Computed values

Ag2InAlSe4 in I-4 by r2SCAN and r2SCAN+rVV10 => largest Pockels coefficient 4.46 pm/V, largest n3r 82.5 pm/V, largest n3r over the permittivity along the field 8.58 pm/V
FeSbSe in P21/c, -1.2% biaxial strain in the (001) plane by r2SCAN (remark: doubtful) => mean electron effective mass 4.22 electron masses
Ce2Ti2SiO9 in C2/m by r2SCAN+U shifted to the HSE06 gap => calculated onset above band gap 0.01 eV, onset of direct absorption at 10 per μm 5.34 eV, direct absorption at 589 nm 4.0 per μm, efficiency of an ideal solar cell 0.5 μm thick by direct absorption 16.3 %
Ta2Te2Se in C2/m by r2SCAN+rVV10 => calculated band gap 0.00 eV